Simulation summary

## CsKMg4P4Rb2 [I4mm, no. 107], +2% equibiaxial strain in (100), other strain components zero
HSE06 results
calculated direct gap Eg,dir: 2.110 eV

## rock-salt CaS, yttrium incorporated on the calcium sublattice (Y_Ca)
HSE06 results
(+/0) CTL above the VBM: 3.37 eV
(+/0) CTL below the CBM: 0.05 eV

## CaPt2GaSn [P4/nmm]
r²SCAN results
unscreened intraband plasma energy: 4.66 eV
lowest principal unscreened plasma frequency: 2.93 eV
lowest plasmon energy ħω_pl: 14.04 eV
plasmonic quality factor −ε1/ε2 at 633 nm: 1.1
solar absorptivity of the opaque material: 34 %
visible light transmittance of a 10 nm film: 42 %

## CuGe2Zr2 [C2/m, no. 12]
r²SCAN results
average net Bader charge per Zr atom: 1.38 e
average net Bader charge per Cu atom: -0.51 e
average net Bader charge per Ge atom: -1.12 e

## C10H6Cl2N2S2 [P-1, no. 2]
HSE06+D3 results
calculated band gap: 3.46 eV

## Cl6Cu2MnNa [C2/c, no. 15]
r²SCAN+U results
bulk resistivity times mean free path along the axis where the product is largest: 197 ×10⁻¹⁶ Ω m²
transport spin polarisation: 100 %

## Ba3InO9Pu2 [P-3m1, no. 164]
r²SCAN results
N(EF) including spin-orbit coupling: 0.25 per eV per atom

## BrIrTe [P3m1, no. 156]
rev-vdW-DF2 results
hole effective mass mh* harmonically averaged over directions: 0.758 m₀
Hill shear modulus: 18.95 GPa
Young's modulus (Voigt–Reuss–Hill average): 48.25 GPa
elastic stiffness constant C11: 112.1 GPa
elastic stiffness constant C12: 38.20 GPa

## Ba3CrO9Sn2 [C2/m, no. 12]
r²SCAN+U results
energy above the hull (EAH): 55 meV per atom
mass density: 6.98 g/cm³
formation energy with SOC: -2.530 eV per atom

## TaGeSb [P4/nmm]
PET-OMat-S (machine-learned potential) results
elastic stiffness constant C44: 78.18 GPa
ν_VRH: 0.261
polycrystalline longitudinal elastic wave velocity vl: 4.568 km s⁻¹
aggregate shear-wave velocity VS: 2.596 km s⁻¹
Debye temperature derived from elastic moduli: 319.3 K

## Al3PtTiW [Amm2, no. 38], -3% uniaxial strain parallel to [010]
PET-MAD-S 1.6 (machine-learned potential) results
lowest optical phonon frequency at Γ (imaginary shown as negative): 102.9 cm⁻¹

## MgO3Si post-perovskite [Cmcm, no. 63], at a pressure of 1.5 GPa
LC-ωPBE results
absorption edge at α = 10 μm⁻¹: 13.89 eV
reflectance at 589 nm: 4.541 %
refractive index at a wavelength of 589 nm: 1.542
absorption index k at 589 nm: 0.000
refractive index at a wavelength of 193 nm: 1.581
absorption index k at 193 nm: 0.000
experiment: MgO3Si (enstatite (orthorhombic)) at ambient pressure: refractive index = 1.65 (at 589 nm, single value)